Calculated properties

According to r²SCAN, the Ca-Pd-Ag compound CaPdAg₃ (#11) has a nearest neighbours (Pd–Ag) of 2.77 Å, a nearest neighbours (Ag–Ag) of 2.80 Å and a nearest neighbours (Ca–Pd) of 2.88 Å.
At the r²SCAN level, the Sr-Ag-Au compound Sr₄Ag₂Au₅ (#10) shows an interband ε2 (3 eV) of 4.9 and an interband ε2 (5 eV) of 4.8.
At the r2SCAN+rVV10 level, C₁₂H₂F₈N₂S₄ (#14) shows an electron mass (along b) of 6.4 m_e, an electron mass (at 15° from c) of 7.9 m_e and an electron mass (at 15° from the normal to the bc plane) of 27 m_e.
According to HSE06, the point defect Va_O in In₇GeIrO₈ (#216) (site 16e at 0.6 0.6 0.6) (remark: further charges may be stable) has a transition level above valence band (+2/0) of 1.29 eV and a transition level below conduction band (+2/0) of 0.09 eV.
At the r2SCAN+rVV10 shifted to the HSE06 gap level, Cs2CaCdBi2 (P-4m2) shows a refractive index at long wavelengths of 3.03, an electronic permittivity of 9.20, a refractive index at 589 nm of 3.71, a birefringence at long wavelengths of 0.181, a birefringence at 589 nm of 0.056 and an onset of direct absorption at 1 per μm of 0.91 eV.
According to r²SCAN, Fe2RhGe (F-43m) has a nearest neighbours (Fe–Fe) of 2.55 Å, a nearest neighbours (Fe–Ge) of 2.55 Å and a nearest neighbours (Fe–Rh) of 2.55 Å.
According to r²SCAN, Ti₁₆C₅N₃ (#8) has a bulk modulus of 166 GPa.
At the PET-OMat-S (machine-learned potential) level, Ba3SiBr2 (Immm) shows a volume of 40 Å³/atom.
According to PBEsol, the (001) surface of IrCo (I41/amd) (5.6 Å film) has a mean distance to the nearest neighbour of 2.539 Å, a distance between the film's outermost nuclei of 3.611 Å and a shortest distance between two atoms of 2.530 Å.
At the r2SCAN+rVV10 level, Tl₂CdI₂Cl₂ (#139) shows a hole mass (in the ab plane) of 0.97 m_e and a hole mass (along c) of 12 m_e.
At the r2SCAN + spin-orbit coupling level, hole carriers in gold gallium selenide (AuGaSe₂) (#84) shows a Seebeck coefficient at 900 K (doping 1e+18 per cm³) of 685 μV/K, a Seebeck coefficient at 900 K (doping 1e+19 per cm³) of 487 μV/K, a Seebeck coefficient at 900 K (doping 1e+20 per cm³) of 293 μV/K and a Seebeck coefficient at 900 K (doping 1e+21 per cm³) of 122 μV/K.
According to r2SCAN+D3(BJ), a freestanding sheet of barium rhodium fluoride (BaRh₂F₁₂) (#2) (2 layers) has a cleavage energy of 0.2 J/m2.
According to r²SCAN, the Ag-Au-Ga compound Ag₄AuGa₄ (#139) has a resistivity times mean free path along worst axis of 13.4 ×10⁻¹⁶ Ω m².
According to r2SCAN + spin-orbit coupling, conduction electrons in Cu₂CdGeTe₃Se (#8) (remark: The undoped crystal's own electrons and holes change the coefficient by 10 μV/K or more up to 10¹⁹ per cm³ at 300 K, up to 10¹⁹ at 600 K and up to 10²⁰ at 900 K, and the second set's often at heavier doping and lower temperature too. Those values hang on the gap, and on giving electrons and holes the same relaxation time. r2SCAN usually makes a gap too narrow. HSE06 gives these bands a gap of 0.52 eV) has a highest power factor over relaxation time (300 K) of 2.9 ×10¹⁰ W/(m K² s), a highest power factor over relaxation time (600 K) of 9.6 ×10¹⁰ W/(m K² s) and a highest power factor over relaxation time (900 K) of 17 ×10¹⁰ W/(m K² s).
According to r2SCAN+rVV10, cesium rubidium gallium iodide (CsRbGa₂I₈) (#148) has a field gradient Vzz (Cs) of -3.03 ×10²¹ V/m², a field gradient's asymmetry (Cs) of 0.00, a quadrupole coupling size (Cs) of 0.251 MHz, a highest NQR line (Cs) of 0.054 MHz, a field gradient Vzz (Rb) of -0.168 ×10²¹ V/m² and a field gradient's asymmetry (Rb) of 0.00.
According to r²SCAN, the Zn-Al compound Zn₅Al₇ (#25) has a density of 4.63 g/cm³, an energy above competing phases of 36 meV/atom, a cohesive energy of 2.67 eV/atom and a states at Fermi level of 0.33 per eV per atom.